DFT results

Crystal & Space group & Case & Theory & Result \\
\hline
HfTaMo4 & Cmmm & on the lattice of TiTaMo4 & r2SCAN+SOC & electronic DOS in a window of about ±0.2 eV centered on the Fermi energy 0.486 states/eV per atom \\
SrMgAg₂Si₂ & P-3m1, #164 & - & HSE & electronic DOS in a window of about ±0.2 eV centered on the Fermi energy 0.351 states/eV per atom; G_Hill 34.04 GPa; Hill-averaged Young's modulus 86.70 GPa; elastic constant C11 140.6 GPa; elastic constant C12 49.05 GPa; elastic constant C13 32.25 GPa \\
Fe5Ga & P-3m1 & - & r²SCAN & electronic DOS in a window of about ±0.2 eV centered on the Fermi energy 0.401 states/eV per atom; spin polarisation in the vicinity of the Fermi level -19.10 %; largest on-site spin moment 2.781 μ_B \\
Ti₂RuNi₂Pt₅ & P4/mmm, #123 & - & N12 & electronic DOS in a window of about ±0.2 eV centered on the Fermi energy 1.342 states/eV per atom; spin polarisation in the vicinity of the Fermi level -6.78 %; largest on-site spin moment 0.144 μ_B \\
Ta₅W₃ & Im-3m, #229 & - & r²SCAN & electronic DOS in a window of about ±0.2 eV centered on the Fermi energy 0.889 states/eV per atom \\
ScAuGa & C2/m, #12 & - & GGA-PBEsol & electronic DOS in a window of about ±0.2 eV centered on the Fermi energy 0.499 states/eV per atom; energy difference ΔE with respect to the P-6m2 phase 22.07 meV/atom \\
Ti₂Cu₃ & C2/m, #12 & cell parameters taken from Ti₂Pd₃ & GGA-PBEsol & electronic DOS in a window of about ±0.2 eV centered on the Fermi energy 1.227 states/eV per atom; unscreened plasma energy averaged over polarisation directions 2.873 eV; product of resistivity and electron mean free path, averaged over directions 12.68 10⁻¹⁶ Ω m² \\
(10-10)-oriented Ti₇Ni₃ surface & P6₃mc, #186 & thickness t = 13.5 Å & HSE & electronic DOS in a window of about ±0.2 eV centered on the Fermi energy 0.645 states/eV per atom \\